First-principles data

[PET-OMAD-S+D3(BJ) (machine-learned potential)] In4AsSb3 (P-43m): unit cell volume = 254.4 Å³, number of atoms in the cell = 8, volume per atom = 31.80 Å³